DFT results

- rhombohedral Hf₂TiTe₆ in R3̄: r2SCAN+rVV10 lowest optical phonon at the zone centre (negative if imaginary) 60.14 cm⁻¹
- As2S2Se in R3m: rev-vdW-DF2 lowest optical phonon at the zone centre (negative if imaginary) 56.22 cm⁻¹
- tetragonal Ti₂TaSi₂ in P4/mbm: HSE06 lowest optical phonon at the zone centre (negative if imaginary) 91.32 cm⁻¹
- trigonal AuNi₈CuSn₂ in P3m1: PET-OMat-S (machine-learned potential) lowest optical phonon at the zone centre (negative if imaginary) 41.82 cm⁻¹
- rhombohedral In₂GaAlAs₄ in R3m: PBEsol lowest optical phonon at the zone centre (negative if imaginary) 36.76 cm⁻¹, mean lattice thermal conductivity at 300 K 16.08 W/(m K), lattice thermal conductivity across the c axis at 300 K 17.85 W/(m K), mean lattice thermal conductivity at 300 K with a single isotope of each element 16.13 W/(m K)
- tetragonal FeCuP in P4/nmm: r2SCAN lowest optical phonon at the zone centre (negative if imaginary) 66.89 cm⁻¹
- tetragonal RhPtNi₂Ge₂ in P4mm: PBEsol lowest optical phonon at the zone centre (negative if imaginary) 90.31 cm⁻¹, resistivity from phonons at 300 K (in the basal plane) 25.03 μΩ cm, resistivity from phonons at 300 K (along c) 21.03 μΩ cm, electron-phonon coupling constant λ 0.243, electrons' mean free path at 300 K 7.146 nm
- Pt3TeS5 in Cm, +3% uniaxial strain along [010], other dimensions held: rVV10 lowest optical phonon at the zone centre (negative if imaginary) 56.05 cm⁻¹
- tetragonal Zn₄SSeTe₂ in I4̄2m: PBEsol lowest optical phonon at the zone centre (negative if imaginary) 62.41 cm⁻¹
- 3R-niobium diselenide, +1% (0001) biaxial strain: GFN1-xTB (tight binding) (remark: doubtful: it relaxed to a cell whose proportions differ from the given one's by over 8%) lowest optical phonon at the zone centre (negative if imaginary) 89.59 cm⁻¹
- monoclinic BaK₂SnS₂Se₂ in C2: r2SCAN lowest optical phonon at the zone centre (negative if imaginary) -34.56 cm⁻¹
- NiAlP in F-43m: r2SCAN lowest optical phonon at the zone centre (negative if imaginary) 260.2 cm⁻¹
- orthorhombic Y₅AlN₆ in Cmmm: PET-OMat-S (machine-learned potential) lowest optical phonon at the zone centre (negative if imaginary) -298.4 cm⁻¹
- tetragonal CdZnSn₂As₄ in I4̄, at 6 GPa: PBEsol lowest optical phonon at the zone centre (negative if imaginary) 30.87 cm⁻¹
- monoclinic Ga₃In₂P₄Sb in Cm: SevenNet-0 (machine-learned potential) lowest optical phonon at the zone centre (negative if imaginary) 48.09 cm⁻¹
- rhombohedral Ti₃S₃Se₂Te in R3, at 1 GPa: rVV10 lowest optical phonon at the zone centre (negative if imaginary) 97.33 cm⁻¹